Calculated properties

Task: estimate the r²SCAN result for ilmenite potassium metaantimonate.
Answer: total magnetic moment 0.00 μB per formula unit

Task: estimate the GGA-PBE result for IrCa2 [Fm-3m, #225].
Answer: magnetic moment 0.00 μB per formula unit

Task: estimate the r²SCAN result for Al5Co6Nb [Cmmm, #65].
Answer: total spin moment 0.00 μB/formula unit

Q: What does GGA-PBEsol give for scheelite-type LuLF?
A: The total magnetic moment is 0.00 μB per formula unit.

Q: What does HSE give for Pd6RuCr [P4/mmm, #123] (remark: doubtful; another spin order may be lower)?
A: The net moment m per formula unit is 7.88 μ_B.

Q: What does r²SCAN give for tetragonal yttrium oxide fluoride?
A: The magnetic moment is 0.00 μB/formula unit.

Task: estimate the r2SCAN+rVV10 result for arsenic(III) telluride (As2Te3) [C2, #5].
Answer: magnetic moment 0.00 μB/formula unit

Q: What does vdW-DF2 give for Al2Ag2Co [I4mm, #107]?
A: The magnetic moment is 0.45 μB/formula unit.

Q: What does MS1 give for rhombohedral holmium oxide fluoride (remark: other calculations of this phase find no net moment)?
A: The magnetic moment is 4.00 μB per formula unit.

Task: estimate the AM05 result for Ir4Fe3Si [I4/mmm, #139].
Answer: net moment m per formula unit 0.00 μ_B

Task: estimate the r²SCAN result for CaTeO4 [Pbcn].
Answer: total moment μ_tot 0.00 μB per formula unit

Task: estimate the r²SCAN result for trizinc tellurate (Zn3TeO6) [Pna2_1, #33].
Answer: net moment m per formula unit 0.00 μ_B